Simulation summary

Task: estimate the DFT-HSE06 result for the O$_{i}$ defect in monoclinic HfO$_2$.
Answer: transition level above valence band (+2/+1) 0.89 eV, transition level below conduction band (+2/+1) 4.79 eV, transition level above valence band (+1/0) 0.91 eV, transition level below conduction band (+1/0) 4.78 eV, transition level above valence band (0/-2) 2.48 eV and transition level below conduction band (0/-2) 3.20 eV

Task: estimate the DD-RSH-CAM result for the In$_{Cd}$ defect in CdZnSe$_2$ in R3m, rhombohedral.
Answer: transition level above valence band (+1/0) 2.24 eV and transition level below conduction band (+1/0) 0.02 eV

Task: estimate the r2SCAN+rVV10 with HSE06 band edges result for the Si$_{N}$ defect in C$_6$H$_4$Ag$_2$N$_8$ in Pna2$_1$, orthorhombic (site 4a at 0.15 0.28 0.47).
Answer: transition level above valence band (+1/0) 0.94 eV, transition level below conduction band (+1/0) 1.90 eV, transition level above valence band (0/-1) 2.11 eV and transition level below conduction band (0/-1) 0.73 eV

Task: estimate the DD-RSH-CAM result for the V$_{S}$ defect in SrGaAlS$_4$ in P4/nbm, tetragonal (remark: further charges may be stable).
Answer: transition level above valence band (+2/0) 2.15 eV and transition level below conduction band (+2/0) 2.51 eV

Q: What does DFT-HSE06 give for the Cd$_{Bi}$ defect in BiCdS$_2$Br in C2/m, monoclinic?
A: The transition level above valence band (+1/-1) is 0.57 eV and the transition level below conduction band (+1/-1) is 2.01 eV.

Task: estimate the PBE0 result for the (Cl$_{O}$–Sc$_{Zr}$) defect complex in baddeleyite (ZrO$_2$).
Answer: transition level above valence band (+2/0) 1.26 eV and transition level above valence band (0/-1) 5.40 eV

Task: estimate the PBE0 result for the (Ge$_{Al}$–La$_{Al}$) defect complex in α-Al$_2$O$_3$.
Answer: transition level above valence band (+3/+2) 0.44 eV, transition level above valence band (+2/+1) 0.84 eV and transition level above valence band (+1/-1) 6.01 eV

Q: What does DFT-HSE06 give for Cd on Ag's site in Ag2SO3 in P21/c (site 4e at 0.37 0.11 0.56)?
A: The transition level above valence band (+1/0) is 2.37 eV, the transition level below conduction band (+1/0) is 1.14 eV, the transition level above valence band (0/-1) is 2.40 eV and the transition level below conduction band (0/-1) is 1.11 eV.

Task: estimate the r2SCAN+rVV10 with HSE06 band edges result for O on Te's site in ZnTe in P63mc (site 2b at 1/3 2/3 0.84).
Answer: transition level above valence band (0/-1) 1.81 eV, transition level below conduction band (0/-1) 0.52 eV, transition level above valence band (-1/-2) 2.16 eV and transition level below conduction band (-1/-2) 0.16 eV

Task: estimate the r2SCAN with HSE06 band edges result for the S$_{i}$ defect in AgZnPS$_4$ in Pna2$_1$, orthorhombic.
Answer: transition level above valence band (0/-2) 2.62 eV and transition level below conduction band (0/-2) 0.78 eV

Q: What does DFT-HSE06 give for the (F$_{O}$–N$_{O}$) defect complex in rock salt MgO?
A: The transition level above valence band (+2/+1) is 0.61 eV, the transition level below conduction band (+2/+1) is 5.93 eV, the transition level above valence band (+1/0) is 1.99 eV and the transition level below conduction band (+1/0) is 4.55 eV.

Task: estimate the DFT-HSE06 result for substitutional vanadium on the Ga site in Y$_3$GaS$_6$ in Cmc2$_1$, orthorhombic.
Answer: transition level above valence band (+2/+1) 0.30 eV, transition level below conduction band (+2/+1) 2.79 eV, transition level above valence band (+1/0) 0.75 eV, transition level below conduction band (+1/0) 2.34 eV, transition level above valence band (0/-1) 2.24 eV and transition level below conduction band (0/-1) 0.85 eV

Task: estimate the DFT-HSE06 result for the Ge$_{Sb}$ defect in PtSiSb in Pbca, orthorhombic.
Answer: transition level above valence band (0/-1) 0.00 eV and transition level below conduction band (0/-1) 0.38 eV

Q: What does DD-RSH-CAM give for the V$_{N}$ defect in Ca(N$_3$)$_2$ in Fddd, orthorhombic (site 16g at 0.12 0.12 0.5)?
A: The transition level above valence band (+1/0) is 4.75 eV, the transition level below conduction band (+1/0) is 1.80 eV, the transition level above valence band (0/-1) is 6.14 eV and the transition level below conduction band (0/-1) is 0.41 eV.

Q: What does r2SCAN with HSE06 band edges give for the Sn$_{Bi}$ defect in Bi$_2$S$_6$O$_{21}$ in P$\bar{1}$, triclinic (site 2i at 0.33 0.41 0.72)?
A: The transition level above valence band (+1/-1) is 2.53 eV and the transition level below conduction band (+1/-1) is 3.42 eV.

Task: estimate the DFT-HSE06 result for the P$_{W}$ defect in a-W–O (25 at.% W and 75 at.% O) (mean over sites) (remark: this method failed its lab check; a learned potential made the glass).
Answer: transition level above valence band (0/-1) 1.19 eV and transition level below conduction band (0/-1) 2.57 eV

Q: What does DFT-r2SCAN give for the Sc$_{Hf}$ defect in HfZrO$_4$ in Pc, monoclinic (an ordered alloy) (remark: the host may rearrange around Sc_Hf(+1))?
A: The transition level above valence band (+1/0) is -0.13 eV.

Q: What does r2SCAN+rVV10 with HSE06 band edges give for the Co$_{Cu}$ defect in Cu$_2$GaAlTe$_4$ in I$\bar{4}$, tetragonal (site 2c at 0 0.5 0.25)?
A: The transition level above valence band (+1/0) is 0.49 eV and the transition level below conduction band (+1/0) is 1.10 eV.

Task: estimate the DFT-HSE06 result for the Sb$_{i}$ defect in In$_3$AlSb$_4$ in P$\bar{4}$3m, cubic.
Answer: transition level above valence band (+1/0) 0.67 eV and transition level below conduction band (+1/0) 0.17 eV

Q: What does DFT-HSE06 give for the Si$_{N}$ defect in Al$_6$C$_3$N$_2$ in R$\bar{3}$m, rhombohedral?
A: The transition level above valence band (0/-1) is 0.16 eV and the transition level below conduction band (0/-1) is 0.25 eV.

Task: estimate the DFT-HSE06 result for S vacancy in Al4C2SeS in I-4 (remark: further charges may be stable).
Answer: transition level above valence band (+2/+1) 1.48 eV, transition level below conduction band (+2/+1) 0.81 eV, transition level above valence band (+1/0) 1.63 eV and transition level below conduction band (+1/0) 0.65 eV

Q: What does DFT-HSE06 give for the N$_{O}$ defect in K$_2$TeO$_3$ in P$\bar{3}$, trigonal?
A: The transition level above valence band (+3/+2) is 0.98 eV, the transition level below conduction band (+3/+2) is 3.78 eV, the transition level above valence band (0/-1) is 2.63 eV and the transition level below conduction band (0/-1) is 2.13 eV.

Q: What does r2SCAN with HSE06 band edges give for interstitial H in Ca2SnO4 in Imma (remark: further charges may be stable)?
A: The transition level above valence band (+1/-1) is 3.40 eV and the transition level below conduction band (+1/-1) is 0.34 eV.

Task: estimate the r2SCAN with HSE06 band edges result for Ho on Zr's site in Hf3ZrO8 in I-42m (remark: 4f levels left out).
Answer: transition level above valence band (+1/-1) 1.11 eV and transition level below conduction band (+1/-1) 5.04 eV

Task: estimate the r2SCAN+rVV10 with HSE06 band edges result for the V$_{Tl}$ defect in C$_6$H$_3$Cl$_2$OTl in P2$_1$/c, monoclinic (remark: further charges may be stable).
Answer: transition level above valence band (0/-1) 1.20 eV and transition level below conduction band (0/-1) 2.59 eV

Task: estimate the DFT-HSE06 result for the H$_{i}$ defect in double perovskite NaCa$_2$IO$_6$.
Answer: transition level above valence band (+1/-1) 3.47 eV and transition level below conduction band (+1/-1) 1.42 eV

Q: What does r2SCAN with HSE06 band edges give for the V$_{Sc}$ defect in half-Heusler ScNiBi in F$\bar{4}$3m, cubic?
A: The transition level above valence band (0/-1) is 0.01 eV, the transition level below conduction band (0/-1) is 0.25 eV, the transition level above valence band (-1/-2) is 0.06 eV, the transition level below conduction band (-1/-2) is 0.21 eV, the transition level above valence band (-2/-3) is 0.13 eV and the transition level below conduction band (-2/-3) is 0.13 eV.

Task: estimate the DFT-HSE06 result for the Ti$_{Si}$ defect in a-Na–Si–O (22.2 at.% Na, 22.2 at.% Si and 55.6 at.% O) (mean over sites) (remark: this method failed its lab check; a learned potential made the glass; HSE06 spreads holes too much in silica).
Answer: transition level above valence band (0/-1) 4.53 eV and transition level below conduction band (0/-1) 0.69 eV

Task: estimate the r2SCAN+rVV10 with HSE06 band edges result for the Te$_{i}$ defect in Bi$_6$TeO$_{12}$ in R$\bar{3}$, rhombohedral (remark: further charges may be stable).
Answer: transition level above valence band (+6/+4) 1.39 eV, transition level below conduction band (+6/+4) 2.13 eV, transition level above valence band (+4/+2) 1.66 eV and transition level below conduction band (+4/+2) 1.86 eV

Task: estimate the r2SCAN with HSE06 band edges result for an O vacancy defect in 2H-NiBaO3 in P6_3/mmc.
Answer: transition level above valence band (+2/+1) 1.10 eV, transition level below conduction band (+2/+1) 2.15 eV, transition level above valence band (+1/0) 1.79 eV, transition level below conduction band (+1/0) 1.46 eV, transition level above valence band (0/-1) 2.46 eV and transition level below conduction band (0/-1) 0.79 eV

Task: estimate the DFT-HSE06 result for Mg on La's site in La3Mo4O16F in P-1 (site 2i at 0.22 0.72 0.38) (remark: further charges may be stable).
Answer: transition level above valence band (0/-1) 1.03 eV and transition level below conduction band (0/-1) 4.06 eV

Task: estimate the DD-RSH-CAM result for the F$_{i}$ defect in AsSF in P2$_1$/m, monoclinic.
Answer: transition level above valence band (+1/-1) 1.79 eV and transition level below conduction band (+1/-1) 2.45 eV